First-principles data

| Compound | Space group | Theory | Unit-cell volume (Z = 4) [Å³] |
|---|---|---|---|
| PdAl2 | Fm-3m | revTPSS | 204.6 |